Crystal & Symmetry & System & Theory & Calculated direct gap E_g,dir [eV] \\
\hline
ordered ZnGa1.5Al0.5O4 & R-3m & -3% biaxial strain in the (0001) plane & MGGAC & 4.088 \\